Computed values

At the r2SCAN+SOC level, CoIr2Ga3 in P4/mmm shows an orbital magnetic moment of cobalt with spins along c of 0.029 μ_B and a mL(Co) with spins along the a direction of 0.027 μ_B.
At the the study of adsorption in HSE06 (starting from r2SCAN's structures) level, the (100) surface plane of rock-salt ZrC in Fm-3m shows a HSE06-calculated hydrogen adsorption energy ΔE_H of -0.75 eV, a ΔE_ads(OH) at the HSE06 level of 0.29 eV and a ΔE_ads(H) − ΔE_ads(OH) (HSE06) of -1.04 eV.
At the r2SCAN+U level, CsLiCeBr5 in C2/c shows a mean net atomic charge of Cs from Bader analysis of 0.87 e, a mean net atomic charge of Li from Bader analysis of 0.91 e, a mean net atomic charge of Ce from Bader analysis of 2.01 e and a mean net atomic charge of Br from Bader analysis of -0.76 e.
At the r2SCAN level, Y3RhIr2Zn3 in P-62m shows a magnitude of the Zn quadrupole coupling constant of 6.13 MHz and a highest Zn NQR frequency of 1.84 MHz.